Compound & Symmetry & Theory & Result \\
\hline
orthorhombic YPt$_2$Zn$_5$ & #71 & r2SCAN & volume of the unit cell 274.2 Å³; number of formula units Z 2; volume per atom 17.14 Å³ \\
monoclinic Ca$_4$Ni$_3$C$_4$N & #12 & r2SCAN & volume of the unit cell (24 atoms) 367.7 Å³ \\